r²SCAN+U run on rhombohedral BaNi2P2O8 (#148), neutral P vacancy defect, in the phosphorus-rich limit finished: formation enthalpy = 12.34 eV
r²SCAN with HSE06 band edges run on B4 ZnO, O vacancy defect (remark: further charges may be stable) finished: ZPL position for electron capture by a center of charge +1 = 1.31 eV, relaxation energy E_rel (electron capture, initial charge +1) = 0.98 eV, average phonon energy for electron capture in charge state +1 = 24 meV, lower bound on the HR factor for electron capture at charge +1 = 40.3, classical NMP barrier (e⁻ capture, initial charge state +1) = 0.03 eV
r²SCAN+rVV10 run on monoclinic Tl2CsTeSe (#11) finished: C_abs/V of a small sphere in water (400–700 nm) = 10 μm²/μm³, C_abs/V of a small sphere in water (700–1350 nm) = 6.1 μm²/μm³
r²SCAN run on orthorhombic AlFe6Si (#65) finished: N(EF) = 0.40 per eV per atom
GGA-PBEsol run on tetragonal CdRu2Y3 (#123) finished: crystal density = 7.651 g cm⁻³, mean NN distance = 2.948 Å, lattice parameter a = 3.397 Å, c = 10.94 Å, avg. NN distance at the Cd site (14 neighbors) = 3.354 Å
r²SCAN run on tetragonal ZnRh3La2Ge4 (#115) finished: imaginary part of the dielectric constant due to interband transitions at 0.5 eV = 73, imaginary part of the dielectric constant due to interband transitions at 0.75 eV = 44, imaginary part of the dielectric constant due to interband transitions at 1 eV = 32, imaginary part of the dielectric constant due to interband transitions at 1.25 eV = 28, imaginary part of the dielectric constant due to interband transitions at 1.5 eV = 18, imaginary part of the dielectric constant due to interband transitions at 2 eV = 12
r²SCAN run on TiNbMn4 (R3m) finished: on-site magnetic moment m_Ti = -0.69 μ_B, on-site magnetic moment m_Nb = -0.54 μ_B
r²SCAN run on ZnSnP14 (Pnma) finished: bulk modulus divided by modulus of rigidity = 1.37, longitudinal sound velocity = 4.40 km/s, shear-wave speed cs = 2.68 km/s, Debye-averaged speed of sound = 2.96 km/s, θD = 318 K, minimum lattice thermal conductivity κ_min = 0.71 W m⁻¹ K⁻¹
r²SCAN run on rhombohedral GaCuMgSr (#160) finished: DOS within ~0.2 eV of EF = 0.558 states/eV per atom, isotropically averaged Drude plasma energy = 4.725 eV, bare in-plane plasma frequency ωp,ab = 5.350 eV, unscreened plasma frequency along c = 3.120 eV, direction-averaged ρλ = 14.88 10⁻¹⁶ Ω m², ρλ perpendicular to the c-axis = 12.04 10⁻¹⁶ Ω m²
r²SCAN run on hexagonal Ga3Pd2La (#191) finished: N(EF) = 0.38 per eV per atom
r²SCAN+rVV10 run on orthorhombic PdTl2Se2(100) (#55), terminated by Tl over Se and Pd finished: surface energy = 0.51 J m⁻²
r²SCAN+U shifted to the HSE06 gap run on monoclinic Ca2CoB2O6 (#12) finished: n (λ = 589 nm, E at 9° to c) = 1.76, refractive index at 589 nm for light polarized along b = 1.81, refractive index (589 nm, nearly ⊥ bc plane) = 1.84
r²SCAN run on monoclinic HfYCa2As4 (#10) finished: reflectance (λ = 450 nm) = 30 %, reflectance (λ = 550 nm) = 37 %, reflectance (λ = 633 nm) = 36 %, reflectance (λ = 650 nm) = 37 %
r²SCAN run on amorphous Si56Mg23Al13B8 oxide (remark: a learned potential made the glass) finished: εs = 5.625
PET-OMAD-S (machine-learned potential) run on tetragonal Ag3LiI4 (#121), +2% isotropic strain within the (001) plane finished: atomic volume = 33.5 Å³ per atom
HSE run on tetragonal Sn2Ni2Hf (#129) finished: calculated bandgap energy = 0.00 eV
r²SCAN+rVV10 run on monoclinic RhInF6 (#12) finished: fluorine 2p occupation number per atom = 5.5, normalized first moment of the occupied F 2p projected density of states about the VBM = -4.32 eV
r²SCAN with HSE06 band edges run on a-ZrO2/CuPt interface (remark: a learned potential made the glass; doubtful) finished: p-type Schottky barrier = 3.173 eV
GGA-PBEsol run on rhombohedral In4CuAu2 (#166) finished: wavenumber of the lowest-lying optical phonon at the Brillouin zone centre (negative if imaginary) = 49.14 1/cm
r²SCAN run on AgNiO2 (Cm) (remark: the magnetic order is undecided) finished: net magnetization = 0.00 μB per atom
r²SCAN run on tetragonal Au2LaSr (#123) finished: worst-axis resistivity scaling figure of merit ρ0 × λ = 14.0 ×10⁻¹⁶ Ω m²
rVV10 run on Mg3Cd2ZnO6 (Amm2) (remark: without LO-TO splitting) finished: highest Γ-point phonon frequency = 563 1/cm
r²SCAN run on AlSb(001)/Eu interface finished: interfacial energy γ = -2.34 J m⁻²
r²SCAN with HSE06 band edges run on cubic SnTiBa2O6 (#225), N-for-O substitution finished: emission bandwidth at room temperature for electron capture by a center of charge 0 = 0.64 eV
MS0 run on hexagonal Hf5Ge3 (#193), Ti-for-Hf substitution (8-fold site), dopant: Ti, 5% finished: DOS within ~0.4 eV of EF = 0.479 states/eV per atom
r²SCAN run on Ca2PtSi2 (C2/m) finished: imaginary part of the dielectric constant due to interband transitions at 0.5 eV = 44, imaginary part of the dielectric constant due to interband transitions at 0.75 eV = 38, imaginary part of the dielectric constant due to interband transitions at 1 eV = 29, imaginary part of the dielectric constant due to interband transitions at 1.25 eV = 22, imaginary part of the dielectric constant due to interband transitions at 1.5 eV = 15, imaginary part of the dielectric constant due to interband transitions at 2 eV = 14
r²SCAN run on monoclinic Y6Si2PSe3 (#12) finished: average QTAIM atomic volume of Y = 15.9 Å^3, average QTAIM atomic volume of Si = 33.8 Å^3, average QTAIM atomic volume of P = 31.6 Å^3, average QTAIM atomic volume of Se = 32.9 Å^3
r²SCAN run on BaYAgS3 (Cmcm) finished: electron effective mass along a = 0.44 m_e, me* along b = 1.0 m_e, me*[001] = 1.1 m_e
r²SCAN run on orthorhombic Zn3AuCa2 (#69) finished: N(EF) = 0.46 per eV per atom
GGA-PBEsol run on tetragonal PtNi3Fe2 (#123) finished: wavenumber of the lowest-lying optical phonon at the Brillouin zone centre (negative if imaginary) = 85.27 1/cm
MS-B86bl run on tetragonal RhPrSi (#129) (remark: doubtful: it includes the strain energy of another functional's geometry) finished: heat of formation = -0.92 eV/atom
r²SCAN run on trigonal Hg5CdTe6 (#156), -0.8% axial strain in the [0001] direction (remark: without LO-TO splitting) finished: highest Γ-point phonon frequency = 148 1/cm